Q: What does r2SCAN+rVV10 give for C₁₃H₁₀N₄O (P1̄)?
A: The V_zz(O) is -17.5 ×10²¹ V/m², the EFG asymmetry parameter η at the O site is 0.20, the magnitude of C_Q(O) is 10.9 MHz and the highest zero-field quadrupole resonance frequency of the O nuclei is 3.23 MHz.

Q: What does DFT-r2SCAN give for Ni₃Ir (P6₃/mmc)?
A: The V_zz(Ni) is 1.94 ×10²¹ V/m², the magnitude of C_Q(Ni) is 7.58 MHz and the highest zero-field quadrupole resonance frequency of the Ni nuclei is 3.86 MHz.